DFT results

compound & symmetry & functional & remark & result \\
\hline
Ga$_{4}$As$_{2}$O$_{9}$ & P321 & r2SCAN+rVV10 & - & net magnetic moment 0.00 μB/formula unit \\
Y3Ru(PO4)4 & P1 & HSEsol & - & net moment 0.00 μB/formula unit \\
zirconium vanadium phosphide ZrVP & Pnma & DFT-PBE & - & net magnetic moment 0.00 μB per formula unit \\
Sr2TiMoO6 & I4/m & DFT (LDA) & - & net moment 0.00 μB/formula unit \\
lanthanum manganese hafnium oxide LaMnHfO$_{5}$ & Pbam & r2SCAN+U & - & magnetic moment 0.00 μB per formula unit \\
In7Si & P21/m & DFT-r2SCAN & - & magnetic moment 0.00 μB/formula unit \\
Co2NiPd2Pt5Cu6 & P1 & DFT-HSE06 & another spin order may be lower & total magnetic moment 6.38 μB per formula unit \\
barium silver oxide BaAg$_{2}$O$_{2}$ & I4$_{1}$/amd & DFT-r2SCAN & - & total magnetic moment per formula unit 0.00 μB \\
LuMgHf$_{2}$O$_{5}$N & P2$_{1}$ & r2SCANh & - & magnetic moment 0.00 μB/formula unit \\
platinum tin selenide PtSnSe & R3 & r2SCAN+rVV10 & - & total spin moment 0.00 μB/formula unit \\
platinum antimonide Pt$_{3}$Sb & I4/mmm & DFT-PBE & - & total magnetization 0.00 μB per formula unit \\
barium iron tin oxide Ba$_{3}$FeSn$_{2}$O$_{9}$ & P$\bar{3}$m1 & DFT-r2SCAN & - & net magnetic moment 4.00 μB per formula unit \\
HfCoSiH & P4/nmm & DFT-r2SCAN & - & net magnetic moment 0.00 μB per formula unit \\
SiO & P21 & DFT-r2SCAN & - & magnetic moment 0.00 μB/formula unit \\
lead platinum oxide Pb$_{2}$Pt$_{3}$O$_{8}$ & C2/m & DFT-r2SCAN & - & total spin moment 0.00 μB/formula unit \\
UCo6Ge6 & P6/mmm & DFT-PBEsol & doubtful & net magnetic moment 2.25 μB per formula unit \\
CoNiGe & P3m1 & DFT-r2SCAN & another spin order may be lower & magnetic moment per formula unit 1.17 μB \\
intermetallic InScTi$_{2}$Ag$_{2}$ & I4mm & HISS & another spin order may be lower & total spin moment 3.93 μB per formula unit \\
tantalum vanadium germanide TaVGe$_{2}$ & R3 & DFT-r2SCAN & - & net moment m per formula unit 0.01 μB \\
magnesium tin selenide Mg$_{2}$SnSe$_{4}$ & Pnma & DFT-HSE06 & - & net magnetic moment 0.00 μB per formula unit \\
LaBi$_{2}$Cu$_{2}$O$_{4}$S$_{2}$ & I4/mmm & r2SCAN+rVV10 & - & net moment per formula unit 0.00 μB \\
manganese niobium sulfide Mn$_{2}$NbS$_{4}$ & C2/m & PBEsol+SOC & another spin order may be lower & net moment m per formula unit 4.41 μB \\
L12 FeCu$_{3}$ & - & optB88-vdW & not the ground state & total spin moment 2.55 μB per formula unit \\
CaCd(CO$_{3}$)$_{2}$ & R$\bar{3}$ & DFT-r2SCAN & - & total magnetic moment 0.00 μB per formula unit \\